V$_{2}$RhC [#160] / DFT-r2SCAN / plasma frequency 4.09 eV / rms Fermi velocity 3.28 ×10⁵ m/s / resistivity times mean free path 11.3 ×10⁻¹⁶ Ω m² / lowest plasma frequency 2.59 eV / highest plasma frequency 4.67 eV / resistivity times mean free path along best axis 8.94 ×10⁻¹⁶ Ω m²
LaCoAsN [#129] / DFT-r2SCAN / plasma frequency 3.21 eV / rms Fermi velocity 4.04 ×10⁵ m/s / resistivity times mean free path 19.8 ×10⁻¹⁶ Ω m² / lowest plasma frequency 2.52 eV / highest plasma frequency 3.50 eV / resistivity times mean free path along best axis 16.6 ×10⁻¹⁶ Ω m²